At the r2SCAN level, MgZn2-type DyTc<sub>2</sub> shows a Fermi-level density of states of 1.12 per eV per atom.